Simulation summary

Y vacancy in Y4Si2O7S3 in I41/amd (site 16h at 0 0.01 0.34, in the growth that favours it most) was studied in r2SCAN with HSE06 band edges (remark: further charges may be stable), where its defect formation energy at mid-gap equals 0.13 eV. Within r2SCAN with HSE06 band edges, V_O in Ca(OH)Cl in No. 186 (at the defect's most favorable μ limit) (remark: further charges may be stable) is found to have a defect formation energy at mid-gap of 1.87 eV. Sn_Bi in Sr2Bi2O2S3 in No. 12 (at the defect's most favorable μ limit) was studied in r2SCAN with HSE06 band edges, where its defect formation energy at mid-gap equals 0.91 eV. V_Se in CaYCuTeSe2 in No. 63 (at the defect's most favorable μ limit) was studied in r2SCAN+rVV10 with HSE06 band edges (remark: further charges may be stable), where its defect formation energy at mid-gap equals 2.85 eV. A Sm-for-In substitution in rhombohedral ordered In1.5Al0.5O3 in No. 148 (in the growth that favours it most) was studied in r2SCAN with HSE06 band edges, where its defect formation energy at mid-gap equals 0.92 eV. Within r2SCAN+rVV10 with HSE06 band edges, a vanadium-on-W substitution in W2SeS3 in No. 6 (1b (0.49 0.5 1.0), allowed μi giving the lowest defect E_form) is found to have a defect formation energy at mid-gap of -0.24 eV. Within r2SCAN with HSE06 band edges, Li on Mg's site in Mg3(BO3)2 in Pnnm (site 2a at 0 0 0, in the growth that favours it most) (remark: further charges may be stable) is found to have a defect formation energy at mid-gap of -0.51 eV. V_S in skutterudite Ge3Ir2S3 (18f position, fractional coordinates 0.03, 0.19, 0.83, synthesis conditions most favouring the defect) was studied in r2SCAN with HSE06 band edges (remark: further charges may be stable), where its defect formation energy at mid-gap equals 2.48 eV. Within r2SCAN+rVV10 with HSE06 band edges, Cl_S in Sr6SeS5 in No. 12 (4g site at (0, 0.33, 0), under growth conditions most favorable to the defect) is found to have a defect formation energy at mid-gap of -1.45 eV. Within r2SCAN+rVV10 with HSE06 band edges, Cr_Ga in Ga3AlSb4 in No. 215 (at the defect's most favorable μ limit) is found to have a defect formation energy at mid-gap of 1.51 eV. Within r2SCAN+rVV10 with HSE06 band edges, H_i in NaLi2CuBr4 in No. 121 (at the defect's most favorable μ limit) is found to have a defect formation energy at mid-gap of 1.66 eV. Within r2SCAN+rVV10 with HSE06 band edges, F_Te in Ga2TeSe2 in No. 109 (at the defect's most favorable μ limit) is found to have a defect formation energy at mid-gap of 1.99 eV. Li_Sr in Sr2GaSiP in No. 11 (Wyck. 2e, frac. coords 0.18 0.25 0.4, defect's lowest-energy growth limit) was studied in r2SCAN+rVV10 with HSE06 band edges, where its defect formation energy at mid-gap equals 1.74 eV. N_Se in Rb2Sb2Se3S in No. 1 (1a site at x = 0.8, y = 0.63, z = 0.46, growth conditions giving the lowest defect formation energy) was studied in r2SCAN+rVV10 with HSE06 band edges (remark: further charges may be stable), where its defect formation energy at mid-gap equals 2.66 eV. Within r2SCAN+rVV10 with HSE06 band edges, O_Sb in SrCaMgSbAs in No. 36 (at the defect's most favorable μ limit) is found to have a defect formation energy at mid-gap of 2.81 eV. V_H in C8H20Cl4N2Pb in No. 14 (defect on 4e at 0.48, 0.71, 0.28, at the chemical potentials of the phases the host would decompose to) was studied in r2SCAN+rVV10 with HSE06 band edges (remark: further charges may be stable; By its imaginary polar vibration the perfect crystal would distort at 0 K, and these numbers are for the undistorted form), where its defect formation energy at mid-gap equals 1.72 eV. Within r2SCAN with HSE06 band edges, S_Cl in BaSbO2Cl in No. 63 (at the defect's most favorable μ limit) is found to have a defect formation energy at mid-gap of 0.18 eV. Within r2SCAN with HSE06 band edges, Cu_i in Y2(CN2)3 in No. 167 (at the defect's most favorable μ limit) (remark: further charges may be stable) is found to have a defect formation energy at mid-gap of 1.62 eV. Sn_Bi in Bi2P4O13 in No. 15 (at the defect's most favorable μ limit) was studied in r2SCAN with HSE06 band edges (remark: further charges may be stable), where its defect formation energy at mid-gap equals 1.09 eV. Within r2SCAN with HSE06 band edges, C on O's site in Li2Mg2P3O9N in P213 (site 12b at -0.01 0.63 0.1, in equilibrium with the phases into which the crystal would decompose) is found to have a defect formation energy at mid-gap of 5.32 eV. Within r2SCAN with HSE06 band edges, Ga_P in GaP (at the defect's most favorable μ limit) is found to have a defect formation energy at mid-gap of 1.66 eV. Ge_i in cubic inverse perovskite Ca3GeO (at the defect's most favorable μ limit) was studied in r2SCAN with HSE06 band edges (remark: further charges may be stable), where its defect formation energy at mid-gap equals 2.25 eV. Within r2SCAN with HSE06 band edges, N_O in Zn4V2O9 in No. 4 (2a site at x = 0.01, y = 0.18, z = 0.08, growth conditions giving the lowest defect formation energy) is found to have a defect formation energy at mid-gap of 2.67 eV. Within r2SCAN with HSE06 band edges, Sn_Sb in half-Heusler NbRuSb (at the defect's most favorable μ limit) is found to have a defect formation energy at mid-gap of 0.20 eV.